DFT results

Crystal	Symmetry	System	Theory	Remark	Result
L12 Pt3Pb	Pm-3m	electrons	r²SCAN+SOC	The undoped crystal's own electrons and holes change the coefficient by 10 μV/K or more up to 10²¹ per cm³ at 300 K, up to 10²¹ at 600 K and up to 10²¹ at 900 K, and the second set's often at heavier doping and lower temperature too. Those values, of which some even have their sign reversed, hang on the overlap, and on giving electrons and holes the same relaxation time. HSE06 gives these bands no gap	Seebeck coefficient at 900 K and a carrier concentration of 1e+18 cm⁻³ 13 μV/K; Seebeck coefficient at 900 K and a carrier concentration of 1e+19 cm⁻³ 13 μV/K; Seebeck coefficient at 900 K and a carrier concentration of 1e+20 cm⁻³ 9 μV/K; Seebeck coefficient at 900 K and a carrier concentration of 1e+21 cm⁻³ -26 μV/K
SrScIn	P4/nmm	-	DFT-PBEsol	-	calculated bandgap 0.00 eV
Pb2Ca2Sb2Se	I4/mmm	-	GLLB-SC	-	harmonic mean of the directional hole effective masses 0.188 m0
BaMn2C2	I4/mmm	-	DFT-HSE06	-	calculated bandgap 0.00 eV
Ca3SiO	Pnma	substitutional Cl impurity at the O site, defect formation energy minimized over growth conditions	r²SCAN with HSE06 band edges	further charges may be stable	defect formation energy of the 0 charge state for E_F at the valence band edge 2.33 eV
La2Rh2Ga	Cmce	-	DFT-r2SCAN	-	critical temperature for superconductivity with Coulomb parameter μ* = 0.10 9.6 K; critical temperature for superconductivity with Coulomb parameter μ* = 0.16 7.3 K
ZrNb3Ru4	Pmmm	-	DFT-r2SCAN	-	Nb–Ru nearest-neighbor distance 2.71 Å; Zr–Ru nearest-neighbor distance 2.76 Å
Mg2SeI2	P-3m1	-	rev-vdW-DF2	-	frequency of the lowest Γ-point optical mode (negative values denote imaginary frequencies) 47.04 cm^-1; Tr(κ_L)/3 at room temperature 2.264 W/(m K); basal-plane (⊥ c) lattice thermal conductivity at room temperature 3.084 W/(m K); direction-averaged lattice contribution to the thermal conductivity at room temperature with every element isotopically pure 2.270 W/(m K)
La3MgCu3	Cmcm	-	DFT-r2SCAN	-	E_form -0.14 eV/atom
CoRh4CuGa2	P4/mmm	-	DFT-r2SCAN	-	μ_Co 2.32 Bohr magnetons; μ_Rh 0.37 Bohr magnetons; μ_Cu 0.04 Bohr magnetons
Ag2CuTaTe4	P-42m	-	r²SCAN+rVV10 and r²SCAN	-	centre wavenumber of the strongest Raman band 169 cm^-1; % of total integrated Raman intensity in the dominant peak 48; scattering efficiency of the strongest Raman line 4400 ×10⁻⁹ per cm per sr; summed Raman efficiency ΣS_i (all peaks) 9300 ×10⁻⁹ per cm per sr; average electronic contribution to the dielectric constant 7.41
amorphous HfO2	-	Te on Hf's site	DFT-HSE06	this method missed its lab check; a learned potential made the glass; only 2 of 6 sites gave a value	σ[ε_vert(0→-1) − E_VBM] over sites 0.13 eV